Simulation summary

Task: estimate the GGA-PBEsol result for tetragonal HfTaNb₂N₄ (P4mm).
Answer: unit-cell volume 85.79 Å³ and number of atoms in the cell 8

Q: What does r2SCAN meta-GGA give for cubic Sc₆Co₇Al₁₆ (Fm3̄m)?
A: The unit-cell volume (Z = 4) is 1720 Å³.

Task: estimate the r2SCAN meta-GGA result for tetragonal PtS (P4₂/mmc).
Answer: unit-cell volume 74.70 Å³, number of formula units Z 2 and volume per atom 18.68 Å³

Q: What does r2SCAN meta-GGA give for LiN3 (C2/m)?
A: The unit-cell volume is 85.52 Å³ and the number of atoms in the cell is 8.